First-principles data

We ran DFT (r2SCAN) on tetragonal F₇K₂Mg₂Rb in I4/mmm and found that its electron effective mass for density of states calculations is 0.61 m_0, its effective density of states in the conduction band at room temperature is 1.2e+19 cm⁻³, its E_CB2 − E_CB1 is 1.68 eV, its hole effective mass is 9.0 m_0, its hole DOS effective mass is 10 m_0 and its valence band effective density of states Nv at room temperature is 8.2e+20 cm⁻³. When tetragonal CaH₄K₂ in I4/mmm is calculated with DFT (r2SCAN), the electron effective mass for density of states calculations is 2.6 m_0, the effective density of states in the conduction band at room temperature is 1e+20 cm⁻³, the E_CB2 − E_CB1 is 0.76 eV, the hole effective mass is 3.7 m_0, the hole DOS effective mass is 13 m_0 and the valence band effective density of states Nv at room temperature is 1.1e+21 cm⁻³.